We ran DFT (PBEsol) on Hf4TaN4 (hafnium tantalum nitride) (space group I4/m) and found that its volume of the conventional unit cell is 221.5 Å³, its number of formula units Z is 2 and its volume per atom is 12.30 Å³.

We ran AM05 on calcium magnesium dioxide (space group Pmmn) and found that its volume of the conventional unit cell is 93.78 Å³ and its number of formula units Z is 2.